First-principles data

compound, system, theory, remark, thermopower at 600 K for a doping level of 1e+18 cm⁻³ [μV K⁻¹], thermopower at 600 K for a doping level of 1e+19 cm⁻³ [μV K⁻¹], thermopower at 600 K for a doping level of 1e+20 cm⁻³ [μV K⁻¹], thermopower at 600 K for a doping level of 1e+21 cm⁻³ [μV K⁻¹]
wurtzite-stannite Cu2HgGeS4, hole carriers, r2SCAN with spin–orbit coupling, "The undoped crystal's own electrons and holes change the coefficient by 10 μV/K or more up to 10¹⁹ per cm³ at 600 K and up to 10²⁰ at 900 K, and the second set's often at heavier doping and lower temperature too. Those values, of which some even have their sign reversed, hang on the gap, and on giving electrons and holes the same relaxation time. r2SCAN usually makes a gap too narrow. HSE06 gives these bands a gap of 1.18 eV", -103, 427, 285, 126